DFT results

Compound; Space group; System; Method; Remark; Result
K3H3Br2ClI3; P1; -; LDA; -; "hole mass (harmonic mean over directions) 0.654 m_e; energy of mixing from KHClI and KHBrI in the Pm structure 0.278 meV/atom"
In₂ZnPd₃Zr₃; Amm2; -; r2SCAN; -; "reflectance (450 nm) 51 %; reflectance (550 nm) 57 %; reflectance (633 nm) 56 %; reflectance (650 nm) 56 %"
Cu₂Ni₃La; Cmmm; -; r2SCAN; -; "nearest neighbours (Ni–Ni) 2.42 Å; nearest neighbours (Ni–Cu) 2.49 Å; nearest neighbours (La–Ni) 2.85 Å"
Hf₃BN₂; Immm; -; CHGNet 0.3.0 (machine-learned potential); -; lowest optical phonon at the zone centre (negative if imaginary) 84.44 cm⁻¹
Fe3Ni6Ge; P21/m; -; r2SCAN; -; "nearest neighbours (Ni–Ge) 2.39 Å; nearest neighbours (Ni–Ni) 2.41 Å; nearest neighbours (Fe–Ni) 2.45 Å"
BiPtSb; P2₁3; -; r2SCAN; -; "electrons per atom (filled shells, Pt 5d) 9.0; band centre from the Fermi level (filled shells, Pt 5d) -3.73 eV; electrons per atom (filled shells, Bi 6s) 1.8; band centre from the Fermi level (filled shells, Bi 6s) -11.03 eV; electrons per atom (filled shells, Bi 6p) 3.1; band centre from the Fermi level (filled shells, Bi 6p) -3.10 eV"
(112̄0)-oriented Nd₃NaGeS₇ surface; P6₃; top layer a half-occupied layer of Na₂Ge₂S₂, then 2 S; r2SCAN; 4f levels left out; "filled surface states above valence top 0.35 eV; tensile surface stress averaged over directions 1.3 N/m"
CaSiN2; Pbca; N vacancy, site 8c at 0.2 0.57 0.41; r2SCAN with HSE06 band edges; further charges may be stable; "transition level above valence band (+3/+1) 1.34 eV; transition level below conduction band (+3/+1) 3.41 eV; transition level above valence band (+1/0) 3.50 eV; transition level below conduction band (+1/0) 1.25 eV; transition level above valence band (0/-1) 3.55 eV; transition level below conduction band (0/-1) 1.19 eV"
Cu2HgSiSe4; I-42m; at 300 K; r2SCAN; -; "lattice thermal conductivity within one 100 nm grain (a) 0.97 W/(m K); lattice thermal conductivity within one 100 nm grain (b) 0.97 W/(m K); lattice thermal conductivity within one 100 nm grain (c) 0.67 W/(m K)"
cubic MgS(100) contacted by hexagonal C(0001); -; -; r2SCAN+rVV10 with HSE06 band edges; this method failed a lab check: a barrier's change between two metals on one substrate; "electron barrier 2.36 eV; hole barrier 1.47 eV"
PbRu₂Ce₂; Cmmm; -; r2SCAN; -; "interband ε2 (0.5 eV) 53; interband ε2 (0.75 eV) 34; interband ε2 (1 eV) 32; interband ε2 (1.25 eV) 35; interband ε2 (1.5 eV) 38; interband ε2 (2 eV) 32"
Al₃CuIr₂Y₃; P6̄2m; -; r2SCAN; -; "elastic constant (C11) 163 GPa; elastic constant (C12) 91.1 GPa; elastic constant (C13) 88.6 GPa; elastic constant (C33) 173 GPa; elastic constant (C44) 66.3 GPa"
C₉H₁₃NO₄; P2₁; -; HSE06; -; "calculated least direct gap 5.46 eV; calculated band gap with spin-orbit coupling 5.46 eV"
HgBaNaSb; F4̄3m; -; PBEsol; -; "lowest optical phonon at the zone centre (negative if imaginary) 51.14 cm⁻¹; birefringence (extraordinary less ordinary index) 0.000"
Li2CdSTe; P3m1; +4.5% biaxial strain in the (0001) plane; HSE06; -; electron effective mass 0.17 m_e
Sr₄LiSi₄N₈F; P4nc; -; r2SCAN; -; electron effective mass 0.73 m_e
SnRhAcO₆; P3̄1c; -; r2SCAN; -; "field gradient Vzz (O) 7.02 ×10²¹ V/m²; field gradient's asymmetry (O) 0.65; quadrupole coupling size (O) 4.34 MHz; highest NQR line (O) 1.22 MHz"
Rh₂CaGeSi; I4mm; -; r2SCAN; -; "plasma frequency 4.52 eV; rms Fermi velocity 7.03 ×10⁵ m/s; resistivity times mean free path 17.5 ×10⁻¹⁶ Ω m²; lowest plasma frequency 4.02 eV; highest plasma frequency 5.37 eV; resistivity times mean free path along best axis 13.9 ×10⁻¹⁶ Ω m²"
Al₅C₃N; P6₃/mmc; -; r2SCAN; -; "mean linear thermal expansion (100 K) 2.0 ppm/K; mean linear thermal expansion (200 K) 4.7 ppm/K; mean linear thermal expansion (300 K) 6.5 ppm/K; mean linear thermal expansion (400 K) 7.6 ppm/K; mean linear thermal expansion (500 K) 8.2 ppm/K; mean linear thermal expansion (700 K) 8.8 ppm/K"
In2BiSe4; Imma; Pb substituting for In (6-fold site), 1 in 8; HSEsol; -; density of states within about 0.4 eV of the Fermi level 0.161 states/eV per atom
Gd3AlC; Pm-3m; -; r2SCAN; -; "elastic constant (C11) 157 GPa; elastic constant (C12) 34.1 GPa; elastic constant (C44) 55.9 GPa"
LuRbSe₂; R3̄m; positive charge carriers (holes); r2SCAN with spin–orbit coupling; -; "Seebeck coefficient at 300 K (doping 1e+18 per cm³) 440 μV/K; Seebeck coefficient at 300 K (doping 1e+19 per cm³) 249 μV/K; Seebeck coefficient at 300 K (doping 1e+20 per cm³) 100 μV/K; Seebeck coefficient at 300 K (doping 1e+21 per cm³) 33 μV/K"
NiSc₂Si₂; C2/m; -; r2SCAN; -; volume 16.1 Å³/atom
SnOsMn₂; F4̄3m; -; HSE06; without LO-TO splitting; highest zone-center phonon 235 cm-1